## MgSc₂TaN₄ (P2/m)
DFT (r2SCAN) results
PDOS(E_F) of scandium 3d orbitals per eV per atom of Sc: 0.21
PDOS(E_F) of tantalum 5d orbitals per eV per atom of Ta: 0.49
PDOS(E_F) of nitrogen 2p orbitals per eV per atom of N: 0.061

## InGa₇Sb₈ (F4̄3m)
HSE06 with spin–orbit coupling results
n_i(300 K): 3.2e+14 cm^-3
n_i(600 K): 6.6e+16 cm^-3
n_i(900 K): 6.7e+17 cm^-3

## Pt₄AgB (C2/c)
DFT (r2SCAN) results
V_zz(Ag): 2.55 ×10²¹ V/m²
EFG asymmetry parameter η at the Ag site: 0.50
V_zz(B): 0.17 ×10²¹ V/m²
EFG asymmetry parameter η at the B site: 0.94
abs(C_Q) for B: 0.164 MHz
maximum boron nuclear quadrupole resonance (NQR) frequency: 0.093 MHz

## Cu₃Ga (202̄1) surface (P6₃/mmc)
r2SCAN+rVV10 results
E_vac − E_F: 4.84 eV

## Ag₄TeS₅ (P1̄)
DFT (r2SCAN) results
electronic part of the relative permittivity at the r²SCAN level: 10.55

## SrO₂ (101̄) surface (C2/c), top layer O, then Sr, from the bulk band edges
DFT (r2SCAN) results
VBM depth below vacuum: 4.81 eV

## Al2TeO6 (P42/mnm)
hybrid DFT (HSE06) results
total magnetic moment per atom: 0.00 μ_B/atom

## TiWO₄ (C2/m)
DFT (r2SCAN) results
ρ_calc: 7.65 g/cm³
energy above the convex hull of competing phases: 27 meV atom⁻¹
cohesive energy E_c: 6.69 eV per atom
density of states at the Fermi level: 0.30 per eV per atom